Simulation summary

| formula | symmetry | case | theory | result | experiment |
|---|---|---|---|---|---|
| C2H2Cl4 | P21/c | at 2 GPa | r2SCAN+D3(BJ) | length of lattice vector a 8.422 Å; lattice constant b 10.07 Å; c 11.80 Å; density ρ 2.228 g/cc; mean nearest-neighbor separation 1.429 Å; shortest center-to-vertex distance in the C coordination polyhedron 1.087 Å | - |
| CuAu-ordered InGaP2 | P-4m2 | - | DFT-r2SCAN | high-frequency edge of the phonon DOS 371 cm^-1; maximum longitudinal phonon frequency at the Gamma point 368 cm^-1; mean phonon frequency 226 cm^-1; Debye temperature from the mean phonon frequency 433 K; width of the largest phonon bandgap 90 cm^-1; energy of zero-point lattice vibrations 42.0 meV/atom | Ga0.5In0.5P (R3m): zone-centre LO phonon 380 cm⁻¹ (film, GaP-like LO mode, spontaneously ordered alloy, approximate, Raman scattering) |